Calculated properties

HSE06 run on amorphous N18.18O45.45Si36.36, tin on the silicon site (SnSi) (remark: this method failed its lab check in oxides; a learned potential made the glass; HSE06 spreads holes too much in silica) finished: standard deviation over sites of the transition level above valence band (0/-1) = 0.84 eV, standard deviation over sites of the transition level above valence band (-1/-2) = 0.57 eV, standard deviation over sites of the transition level above valence band (0/-2) = 0.61 eV